Simulation summary

Task: estimate the r²SCAN result for Al2B24C (Pnn2).
Answer: formation energy relative to the convex hull 57 meV per atom, cohesive energy E_c 6.05 eV atom⁻¹, total density of states (TDOS) at E_F 0.16 per eV per atom, γ_bare 10.3 mJ/(mol K²) and mass density 2.69 g/cm^3

Q: What does r²SCAN+rVV10 give for CsFe2S3 (Cmcm)?
A: The phonon contribution to the entropy (T = 50 K) is 30.0 J/(mol K), the phonon contribution to the entropy (T = 100 K) is 75.0 J/(mol K), the phonon contribution to the entropy (T = 200 K) is 147.0 J/(mol K), the phonon contribution to the entropy (T = 298 K) is 198.6 J/(mol K), the phonon contribution to the entropy (T = 600 K) is 297.6 J/(mol K) and the phonon contribution to the entropy (T = 1000 K) is 372.6 J/(mol K).